DFT results

Q: What does r2SCAN meta-GGA give for amorphous Ga45Sn28In27 oxide (remark: a learned potential made the glass)?
A: The static dielectric constant ε_0 is 13.971.

Task: estimate the r2SCAN meta-GGA result for melt-quenched amorphous SnO2-SiO2 (molar ratio 71:29) (remark: a learned potential made the glass).
Answer: static dielectric constant ε_0 11.074

Task: estimate the r2SCAN meta-GGA result for melt-quenched amorphous SiO2–B2O3–P2O5 (71.8 mol% SiO2, 14.1 mol% B2O3, 14.1 mol% P2O5) (remark: a learned potential made the glass).
Answer: static dielectric constant ε_0 3.910

Task: estimate the r2SCAN meta-GGA result for melt-quenched amorphous Al18.18O63.64Zr18.18 (remark: a learned potential made the glass).
Answer: static relative permittivity 15.85 and high-frequency dielectric constant 3.96

Task: estimate the r2SCAN meta-GGA result for amorphous Al76Si24 oxynitride with 23% N (remark: a learned potential made the glass).
Answer: static dielectric constant ε_0 8.729

Q: What does r2SCAN meta-GGA give for melt-quenched amorphous HfO2-SiO2 (molar ratio 62:38) (remark: a learned potential made the glass)?
A: The static dielectric constant ε_0 is 12.541.

Q: What does r2SCAN meta-GGA give for amorphous Zr61Al39 oxynitride with 44% N (remark: a learned potential made the glass)?
A: The static dielectric constant ε_0 is 20.543.

Task: estimate the r2SCAN meta-GGA result for melt-quenched amorphous SiO2–Li2O–B2O3 (73.4 mol% SiO2, 13.9 mol% Li2O, 12.7 mol% B2O3) (remark: a learned potential made the glass).
Answer: static dielectric constant ε_0 4.698

Q: What does r2SCAN meta-GGA give for amorphous Si62B28Ca10 oxynitride with 58% N (remark: a learned potential made the glass)?
A: The static dielectric constant ε_0 is 6.951.

Task: estimate the r2SCAN meta-GGA result for melt-quenched amorphous Al2O3–SiO2–ZrO2 (57.5 mol% Al2O3, 25.2 mol% SiO2, 17.3 mol% ZrO2) (remark: a learned potential made the glass).
Answer: static dielectric constant ε_0 8.752

Q: What does r2SCAN meta-GGA give for melt-quenched amorphous Y0.71Si0.29O1.52N0.08 (remark: a learned potential made the glass)?
A: The static dielectric constant ε_0 is 15.248.

Q: What does r2SCAN meta-GGA give for melt-quenched amorphous As43Te32Se25 (remark: a learned potential made the glass)?
A: The static dielectric constant ε_0 is 17.732.

Task: estimate the r2SCAN meta-GGA result for amorphous Al65Nb35 oxide (remark: a learned potential made the glass).
Answer: static dielectric constant ε_0 13.074

Q: What does r2SCAN meta-GGA give for melt-quenched amorphous Se74As13Ge13 (remark: a learned potential made the glass)?
A: The static dielectric constant ε_0 is 9.552.

Q: What does r2SCAN meta-GGA give for melt-quenched amorphous Se68In19Ge13 (remark: a learned potential made the glass)?
A: The static dielectric constant ε_0 is 12.799.

Q: What does r2SCAN meta-GGA give for amorphous Si60Ca40 oxynitride with 41% N (remark: a learned potential made the glass)?
A: The static dielectric constant ε_0 is 10.298.